{"compound": "Hf2SiN4", "space_group": "Fd-3m, cubic", "method": "PBEsol", "volume of the conventional unit cell (Z = 8) [Å³]": 640.1, "volume per atom [Å³]": 11.43}